First-principles data

| formula | symmetry | functional | remark | result |
|---|---|---|---|---|
| Mg4Te3O | P-43m | HSE06 | without LO-TO splitting | highest optical phonon frequency at Γ 390 cm-1 |
| Gd3(BO3)2F3 | C2/c | r2SCAN | - | theoretical electronic band gap 4.63 eV |